Compound & Symmetry & System & Method & Remark & Result \\
\hline
Ti2VRe6Al3 & Immm & - & r2SCAN & - & energy of formation -0.25 eV per atom \\
rhombohedral ordered In$_{0.5}$Ga$_{0.5}$N & R3m & gallium-site tin (SnGa), site fraction 1/7 & revPBE & doubtful: it includes the strain energy of another functional's geometry & substitution energy 1.17 eV \\